PBEsol0 gives ZnAg2SiTe4 (I-42m) a calculated smallest direct gap of 1.485 eV.
r²SCAN+U gives AgCuPd2F8 (C2/m) a spin polarisation at Fermi level of 100 %.
r2SCAN gives GaBiO$_{3}$ (Cm) a strongest infrared line of 258 cm-1, a strongest infrared line's intensity of 1024 km/mol, a total infrared intensity of 4350 km/mol and a highest polar longitudinal frequency of 698 cm-1.
r²SCAN+U gives Sr$_{6}$BiFeB$_{6}$O$_{18}$ (R-3) a quadrupole coupling size (B) of 3.04 MHz and a highest NQR line (B) of 1.53 MHz.
r²SCAN+rVV10 gives Ag$_{2}$CuCoPb$_{4}$N$_{2}$ (I4/mmm) a formation energy of 0.34 eV per atom.
r2SCAN predicts that KAmN$_{4}$H$_{8}$ (C2/c) has an electron effective mass of 6.70 electron masses.
r2SCAN predicts that the (201) surface of V6ReGa (Pm-3) has a work function of 4.39 eV.
r²SCAN+rVV10 gives a chalcopyrite ZnSiSb$_{2}$(001) slab (outermost layer a half layer of Sb, subsurface ZnSi) a surface energy of 0.89 J/m².
r2SCAN gives bismuth scandate (BiScO$_{3}$) (R3c) a strongest Raman line of 158 cm-1, a strongest Raman line percent of area of 26, a strongest Raman line efficiency of 830 ×10⁻⁹ per cm per sr, a total Raman efficiency of 3200 ×10⁻⁹ per cm per sr and a mean electronic permittivity of 5.43.
r2SCAN gives Ga$_{2}$GeO$_{5}$ (Cmcm) (T/K = 300) a median free path (heat carriers) of 20 nm, a median speed (heat carriers) of 3.3 km/s and a median lifetime (heat carriers) of 3.7 ps.
r2SCAN predicts that PbHfGe$_{2}$O$_{8}$ (Cmm2) has a lowest optical phonon at the zone centre (negative if imaginary) of 92.98 cm⁻¹, a mean lattice thermal conductivity at 300 K of 10.29 W/(m K) and a mean lattice thermal conductivity at 300 K with a single isotope of each element of 10.38 W/(m K).
r²SCAN+U ΔSCF, scaled to measurement predicts that Sr$_{2}$Si$_{5}$N$_{8}$ (Pmn2$_{1}$) has an estimated energy of Ce³⁺'s lowest 4f-5d absorption of 2.75 eV.
r2SCAN gives Zn$_{5}$HfSc$_{2}$ (I4/mmm) a wavelength (dip in reflectance) of 470 nm and a reflectance (dip in reflectance) of 50 %.
r²SCAN+U gives CrOF3 (P41) a mean on site force constant (Cr) of 713 N/m, a mean on site force constant (O) of 332 N/m and a mean on site force constant (F) of 159 N/m.
HSE06 gives ordered Mg$_{0.2}$Cd$_{0.8}$O (I-4) (-1.5% uniaxial deformation along [001]) a lowest optical phonon at the zone centre (negative if imaginary) of 87.43 cm⁻¹.
r2SCAN predicts that Tm10Mn13C18 (I-43m) has a mean Bader basin volume (Tm) of 13.2 Å³, a mean Bader basin volume (Mn) of 11.1 Å³ and a mean Bader basin volume (C) of 12.7 Å³.